Rh2WV (space group P4/mmm) / r²SCAN / electrons per atom (filled shells, V 3d) 3.8 / band centre from the Fermi level (filled shells, V 3d) -1.84 eV / electrons per atom (filled shells, W 5d) 4.9 / band centre from the Fermi level (filled shells, W 5d) -2.89 eV / electrons per atom (filled shells, Rh 4d) 8.2 / band centre from the Fermi level (filled shells, Rh 4d) -3.27 eV
Eu2CmTaO6 (space group P21/c) / r²SCAN / electrons per atom (filled shells, Cm 5f) 7.2 / band centre from the valence band top (filled shells, Cm 5f) -3.37 eV / electrons per atom (filled shells, Ta 5d) 2.3 / band centre from the valence band top (filled shells, Ta 5d) -6.97 eV / electrons per atom (filled shells, O 2p) 4.9 / band centre from the valence band top (filled shells, O 2p) -5.57 eV